hexagonal-diamond Ge (P6₃/mmc, No. 194)
functional: r2SCAN
unit cell volume (4 atoms): 91.26 Å³

tetragonal copper cadmium tin antimonide CuCdSn₂Sb₄ (I-4, No. 82)
functional: HSE06
cell volume V: 514.5 Å³
number of atoms in the cell: 16

trigonal Sn₃STe₅ (P3m1, No. 156)
functional: LDA
unit-cell volume: 248.1 Å³
number of atoms in the cell: 9

ZnMnP2O7 (P21/c)
functional: r²SCAN+U
cell volume V (44 atoms): 501.6 Å³

trigonal barium strontium cadmium nitride Ba₂SrCd₆N₆ (P-31m, No. 162)
functional: N12
unit cell volume (Z = 1): 259.2 Å³

tetragonal K₂Mg₂PAs (P4mm, No. 99)
functional: r2SCAN
unit cell volume (6 atoms): 154.7 Å³

rhombohedral palladium silicide Pd₃Si₄ (R-3m, No. 166)
functional: PET-MAD-S 1.6 (machine-learned potential)
cell volume V (hexagonal axes): 330.6 Å³
number of formula units Z: 3

alpha-GaF₃
functional: PBEsol
unit-cell volume (hexagonal axes): 283.0 Å³
number of formula units Z: 6

tetragonal K-Pt-Bi compound K₂PtBi₂ (P4/mbm, No. 127)
functional: r²SCAN+rVV10
unit cell volume: 306.5 Å³
number of atoms in the cell: 10

monoclinic yttrium zirconium nitride Y₂ZrN₃ (C2/m, No. 12)
functional: r2SCAN
unit cell volume: 163.2 Å³
number of atoms in the cell: 12

CaAgSb (Pnma)
functional: PBE
cell volume V: 304.1 Å³
number of atoms in the cell: 12

Zn3(PO4)2·H2O (P21/c)
functional: r2SCAN
unit cell volume (Z = 4): 705.3 Å³

V2Cd2C (P-3m1)
functional: r2SCAN
cell volume: 73.05 Å³
number of atoms in the cell: 5
volume per atom: 14.61 Å³

triclinic CNSOF₅ (P-1, No. 2)
functional: r²SCAN+rVV10
volume of the unit cell: 440.6 Å³
number of formula units Z: 4

orthorhombic BaSrSb₂O₄Cl₂ (Amm2, No. 38)
functional: optB86b-vdW
unit cell volume: 394.3 Å³
number of atoms in the cell: 20

monoclinic hafnium zirconium sulfide HfZrS₄ (Pc, No. 7)
functional: MACE-MPA-0 (machine-learned potential)
cell volume V (12 atoms): 242.7 Å³
volume per atom: 20.22 Å³